Ac$_{3}$Si$_{2}$S$_{8}$I (C2/c), aluminum-on-silicon substitution (AlSi) by HSE06 hybrid DFT -> transition level above valence band (+1/-1) 0.95 eV, transition level below conduction band (+1/-1) 3.05 eV
ordered Hg$_{0.5}$Cd$_{0.5}$O (R$\bar{3}$m), oxygen interstitial (O$_{\mathrm{i}}$) by r²SCAN with HSE06 band edges (remark: further charges may be stable) -> transition level above valence band (0/-1) 1.66 eV, transition level below conduction band (0/-1) 0.25 eV, transition level above valence band (-1/-2) 1.89 eV, transition level below conduction band (-1/-2) 0.02 eV
Ba(NO3)Cl (Pnma), S on Cl's site by DD-RSH-CAM (remark: further charges may be stable) -> transition level above valence band (0/-1) 4.00 eV, transition level below conduction band (0/-1) 3.08 eV
alpha-Mg$_{2}$C$_{3}$, carbon vacancy (VC), Wyckoff site 4g, x = 0.21, y = 0.88, z = 0 by DD-RSH-CAM -> transition level above valence band (+2/+1) 1.08 eV, transition level below conduction band (+2/+1) 1.88 eV, transition level above valence band (+1/0) 1.33 eV, transition level below conduction band (+1/0) 1.63 eV, transition level above valence band (0/-1) 2.89 eV, transition level below conduction band (0/-1) 0.07 eV
Ta$_{3}$N$_{5}$ (Cmcm), arsenic-on-tantalum substitution (AsTa), 8f site, fractional coordinates 0, 0.13, 0.56 by r²SCAN with HSE06 band edges (remark: further charges may be stable) -> transition level above valence band (+4/0) 0.69 eV, transition level below conduction band (+4/0) 1.55 eV, transition level above valence band (0/-2) 1.80 eV, transition level below conduction band (0/-2) 0.43 eV
baddeleyite-type HfO$_{2}$, carbon–nitrogen defect pair (CO–NO) by PBE0 (remark: C_O–N_O(+7) may not be converged; the host may rearrange around C_O–N_O(+5); a level of C_O–N_O may be missing) -> transition level above valence band (+7/+5) 0.61 eV
LaBi$_{3}$Se$_{6}$ (P2$_{1}$/m), selenium vacancy (VSe), Wyckoff position 2e at (0.57, 0.25, 0.4) by HSE06 hybrid DFT (remark: further charges may be stable) -> transition level above valence band (+2/0) 0.74 eV, transition level below conduction band (+2/0) 0.83 eV, transition level above valence band (0/-2) 1.27 eV, transition level below conduction band (0/-2) 0.30 eV
YAgTe$_{2}$ (P$\bar{4}$2$_{1}$m), tellurium interstitial (Te$_{\mathrm{i}}$) by HSE06 hybrid DFT -> transition level above valence band (0/-1) 1.30 eV, transition level below conduction band (0/-1) 0.14 eV, transition level above valence band (-1/-2) 1.33 eV, transition level below conduction band (-1/-2) 0.12 eV
γ-Mg$_{2}$GeO$_{4}$, fluorine-on-oxygen substitution (FO) by HSE06 hybrid DFT -> transition level above valence band (+1/0) 4.10 eV, transition level below conduction band (+1/0) 1.12 eV, transition level above valence band (0/-1) 4.61 eV, transition level below conduction band (0/-1) 0.61 eV
Sr2CaO3 (P-3m1), La on Ca's site by HSE06 hybrid DFT -> transition level above valence band (+1/0) 4.84 eV, transition level below conduction band (+1/0) 0.03 eV
BaMg3TiN4 (Cm), Mg vacancy, site 2a at 0.37 0 0.19 by HSE06 hybrid DFT (remark: further charges may be stable) -> transition level above valence band (+4/-1) 0.96 eV, transition level below conduction band (+4/-1) 2.37 eV, transition level above valence band (-1/-2) 1.27 eV, transition level below conduction band (-1/-2) 2.06 eV
C3H12NNaO8P2 (P-1), F on O's site, site 2i at 0.36 0.3 0.97 by r²SCAN+rVV10 with HSE06 band edges -> transition level above valence band (+1/-1) 3.23 eV, transition level below conduction band (+1/-1) 3.44 eV